Computed values

compound & space group & theory & remark & magnetic moment [μB/formula unit] \\
\hline
AlCoNbPt & No. 216 & BLYP & another spin order may be lower & 1.39 \\
I$_6$InNiTl & No. 14 & r2SCAN+U & - & 0.00 \\
CeGeS4Tl & P-1 & r2SCAN+rVV10 & - & 1.00 \\
YIn3N4 & Cm & r2SCAN & - & 0.00 \\
ReGa2Ge & P21/c & PBE & - & 0.00 \\
F$_3$GeK & No. 161 & PBEsol & - & 0.00 \\
AgBr$_5$Pd & No. 15 & r2SCAN+rVV10 & - & 0.00 \\
O$_9$P$_4$ & No. 62 & r2SCAN+rVV10 & - & 0.00 \\
PbSe$_3$Tl$_4$ & No. 140 & r2SCAN+rVV10 & - & 0.00 \\
B$_5$C$_2$N$_5$ & No. 156 & r2SCAN & - & 0.00 \\
Cd$_4$Hg$_2$Te$_7$Tl$_2$ & No. 102 & r2SCAN+rVV10 & - & 0.00 \\
Cr$_3$O$_4$ & No. 141 & r2SCAN+U & the magnetic order is undecided & 0.00 \\
Ce$_3$Ge$_4$In$_2$La & No. 38 & PBEsol & another spin order may be lower & 1.83 \\
ZrTaOs & P4/nmm & r2SCAN & - & 0.00 \\
FeNbTe & No. 216 & r2SCAN+rVV10 & - & 0.91 \\
BiCuOSe & No. 129 & r2SCAN & - & 0.00 \\
Al$_3$GaNi$_4$ & No. 229 & r2SCAN & - & 0.00 \\
Eu$_3$LiO$_4$ & No. 62 & r2SCAN & - & 20.0 \\
FePS$_3$ & No. 12 & PBE+D3 & D3 may have made this false; in its own antiferromagnetic order & 0.00 \\
MnNbPt$_6$ & No. 123 & r2SCAN & - & 4.99 \\
Si$_4$Y$_2$Zr$_3$ & No. 14 & r2SCAN & - & 0.00 \\
CdMgO$_7$P$_2$ & No. 14 & HSE06 & - & 0.00 \\
Ga2SnSe3 & P3m1 & r2SCAN+rVV10 & - & 0.00 \\
CoMoO5P & Pnnm & r2SCAN+U & - & 0.00 \\
AuF$_6$Ru & No. 148 & r2SCAN+rVV10 & not the ground state & 3.00 \\
Ba$_3$ClF$_{12}$ISr$_4$ & No. 174 & r2SCAN & - & 0.00 \\
TbNi2Sn2 & P4/nmm & r2SCAN & 4f moments left out & 0.00 \\
h-DyMnO$_3$ & - & r2SCAN & 4f moments left out; the magnetic order is undecided & 1.33 \\
Cr$_3$Li$_2$O$_8$Te & No. 166 & PBE & another spin order may be lower & 8.00 \\
Au5Cd8 & I-43m & r2SCAN & - & 0.00 \\
ClOTi & No. 59 & BLYP & it relaxed far from the starting structure; in its own antiferromagnetic order & 0.00 \\
BCuIr & No. 43 & PBE & - & 0.00 \\